First-principles data

SrSc2SiO6 [Pnma] | PET-MAD, harmonic, at constant volume, on a structure that the potential relaxed and DFT didn't | harmonic heat capacity at 298 K by a learned potential: 182 J/(mol K)
TaP [P63/mmc] | a learned potential, harmonic, at constant volume, without any electrons' part, on a structure that the potential relaxed and DFT didn't | harmonic heat capacity at 298 K by a learned potential: 43.6 J/(mol K)
Sr2AlS3 (strontium aluminum sulfide) [P21, No. 4] | PET-MAD, harmonic, at constant volume, on a structure that the potential relaxed and DFT didn't | harmonic heat capacity at 298 K by a learned potential: 136.8 J/(mol K)
LaYGa2O6 (lanthanum yttrium gallium oxide) [C2/c, No. 15] | PET-MAD, harmonic, at constant volume, on a structure that the potential relaxed and DFT didn't | harmonic heat capacity at 298 K by a learned potential: 197 J/(mol K)
La2YRhO6 [C2/c] | PET-MAD, harmonic, at constant volume, on a structure that the potential relaxed and DFT didn't | harmonic heat capacity at 298 K by a learned potential: 206 J/(mol K)
full-Heusler Fe2TiSi | a learned potential, harmonic, at constant volume, on a structure that the potential relaxed and DFT didn't | harmonic heat capacity at 298 K by a learned potential: 84.8 J/(mol K)
Zn3NiTe5 (zinc nickel telluride) [P3, No. 143] | PET-OMat, harmonic, at constant volume, on a structure that the potential relaxed and DFT didn't | harmonic heat capacity at 298 K by a learned potential: 216.9 J/(mol K)
Ba2Mg3O5 (barium magnesium oxide) [Pmmn, No. 59] | PET-MAD, harmonic, at constant volume, on a structure that the potential relaxed and DFT didn't | harmonic heat capacity at 298 K by a learned potential: 202 J/(mol K)
Ba3RuO5 (barium ruthenium oxide) [Pnnm, No. 58] | PET-OMat, harmonic, at constant volume, on a structure that the potential relaxed and DFT didn't | harmonic heat capacity at 298 K by a learned potential: 198.0 J/(mol K)
Sr5Sn2Ge (strontium tin germanide) [Ima2, No. 46] | PET-MAD, harmonic, at constant volume, on a structure that the potential relaxed and DFT didn't | harmonic heat capacity at 298 K by a learned potential: 195.2 J/(mol K)
KHg2F5 (potassium mercury fluoride) [P21/c, No. 14], element: F | PET-MAD, harmonic, at constant volume, on a structure that the potential relaxed and DFT didn't | harmonic heat capacity at 298 K by a learned potential: 184.8 J/(mol K)
La2Zn3P4 (lanthanum zinc phosphide) [P21/m, No. 11] | PET-MAD, harmonic, at constant volume, on a structure that the potential relaxed and DFT didn't | harmonic heat capacity at 298 K by a learned potential: 208.8 J/(mol K)
InMo3N5 (indium molybdenum nitride) [P3m1, No. 156] | PET-MAD, harmonic, at constant volume, on a structure that the potential relaxed and DFT didn't | harmonic heat capacity at 298 K by a learned potential: 159.3 J/(mol K)
Ag8InAl6MoF32 [P-1, No. 2] | a learned potential, harmonic, at constant volume, without any electrons' part, on a structure that the potential relaxed and DFT didn't | harmonic heat capacity at 298 K by a learned potential: 979 J/(mol K)
monoclinic WO3 [P21/c, No. 14] | a learned potential, harmonic, at constant volume, on a structure that the potential relaxed and DFT didn't | harmonic heat capacity at 298 K by a learned potential: 71.6 J/(mol K); vs experiment: heat capacity = 73.76 J/(mol K) (298 K)
Zn2GeO3 [P212121, No. 19] | PET-MAD, harmonic, at constant volume, on a structure that the potential relaxed and DFT didn't | harmonic heat capacity at 298 K by a learned potential: 119.4 J/(mol K)
Ga4O5 (gallium oxide) [C2/m, No. 12] | PET-MAD, harmonic, at constant volume, on a structure that the potential relaxed and DFT didn't | harmonic heat capacity at 298 K by a learned potential: 170.1 J/(mol K)
clinopyroxene MgGeO3 [C2/c, No. 15] | a learned potential, harmonic, at constant volume, on a structure that the potential relaxed and DFT didn't | harmonic heat capacity at 298 K by a learned potential: 87.0 J/(mol K)
Ba4Au3Ge20 (barium gold germanide) [Pm-3n, No. 223], element: Ba | a learned potential, harmonic, at constant volume, without any electrons' part, on a structure that the potential relaxed and DFT didn't | harmonic heat capacity at 298 K by a learned potential: 640 J/(mol K)
Zn3Sc2N4 (zinc scandium nitride) [P63/mmc, No. 194] | PET-MAD, harmonic, at constant volume, on a structure that the potential relaxed and DFT didn't | harmonic heat capacity at 298 K by a learned potential: 178.2 J/(mol K)
AcSbS3 [P21/c, No. 14] | PET-OMat, harmonic, at constant volume, on a structure that the potential relaxed and DFT didn't | harmonic heat capacity at 298 K by a learned potential: 117.0 J/(mol K)
La2V5Sb3 (lanthanum vanadium antimonide) [Amm2, No. 38] | PET-OMat, harmonic, at constant volume, on a structure that the potential relaxed and DFT didn't | harmonic heat capacity at 298 K by a learned potential: 236 J/(mol K)
K2BaYSe3I [P21/m] | a learned potential, harmonic, at constant volume, without any electrons' part, on a structure that the potential relaxed and DFT didn't | harmonic heat capacity at 298 K by a learned potential: 194.4 J/(mol K)
Na3Sr2NbO6 [Fddd] | a learned potential, harmonic, at constant volume, on a structure that the potential relaxed and DFT didn't | harmonic heat capacity at 298 K by a learned potential: 250 J/(mol K)
Zn2O(CN2) [P-4m2, No. 115] | PET-MAD, harmonic, at constant volume, on a structure that the potential relaxed and DFT didn't | harmonic heat capacity at 298 K by a learned potential: 106.2 J/(mol K)
HfZnP [P3m1] | PET-MAD, harmonic, at constant volume, on a structure that the potential relaxed and DFT didn't | harmonic heat capacity at 298 K by a learned potential: 68.4 J/(mol K)
PbMn4O8 (lead manganese oxide) [C2/m, No. 12] | a learned potential, harmonic, at constant volume, on a structure that the potential relaxed and DFT didn't | harmonic heat capacity at 298 K by a learned potential: 251 J/(mol K)
Ti8Si [P-3m1] | PET-OMat, harmonic, at constant volume, on a structure that the potential relaxed and DFT didn't | harmonic heat capacity at 298 K by a learned potential: 207.0 J/(mol K)
Ba24MnZr5O36 [P-3] | a learned potential, harmonic, at constant volume, without any electrons' part, on a structure that the potential relaxed and DFT didn't | harmonic heat capacity at 298 K by a learned potential: 1432 J/(mol K)
SmCoSi2 (samarium cobalt silicide) [Cmcm, No. 63] | a learned potential, harmonic, at constant volume, without any electrons' part, on a structure that the potential relaxed and DFT didn't | harmonic heat capacity at 298 K by a learned potential: 89.6 J/(mol K)
Dy2Pd2Ga intermetallic [Immm, No. 71] | a learned potential, harmonic, at constant volume, without any electrons' part, on a structure that the potential relaxed and DFT didn't | harmonic heat capacity at 298 K by a learned potential: 121.5 J/(mol K)
BaV2O2F8 [P6, No. 168] | a learned potential, harmonic, at constant volume, without any electrons' part, on a structure that the potential relaxed and DFT didn't | harmonic heat capacity at 298 K by a learned potential: 259 J/(mol K)